{"formula": "B3As2Sb", "sg": "I-4m2", "xc": "PET-OMAD-S (machine-learned potential)", "volume of the conventional unit cell [Å³]": 179.4, "number of atoms in the cell": 12}
{"formula": "Al8Ni4Mg", "sg": "I4/mmm", "xc": "r²SCAN", "unit cell volume (Z = 2) [Å³]": 359.3, "volume per atom [Å³]": 13.82}
{"formula": "TaNb4Mo", "sg": "Cmmm", "xc": "r²SCAN", "conventional cell volume [Å³]": 210.5, "number of atoms in the cell": 12}
{"formula": "Al3GaN2P2", "sg": "P3m1", "xc": "MACE-MPA-0 (machine-learned potential)", "volume of the conventional unit cell (8 atoms) [Å³]": 124.4}
{"formula": "ZnO", "sg": "F-43m", "xc": "PBE", "unit cell volume (Z = 4) [Å³]": 98.46, "volume per atom [Å³]": 12.31}
{"formula": "FeTiSn(PO4)3", "sg": "R3c", "xc": "r²SCAN+U", "volume of the unit cell (hexagonal axes) [Å³]": 1433, "number of formula units Z": 6, "volume per atom [Å³]": 13.27}
{"formula": "Ca4GeTe3Se2", "sg": "P1", "xc": "HSE06", "cell volume (Z = 1) [Å³]": 295.7}
{"formula": "SnGeN2", "sg": "Ima2", "xc": "PBEsol", "cell volume V [Å³]": 220.3, "number of atoms in the cell": 16}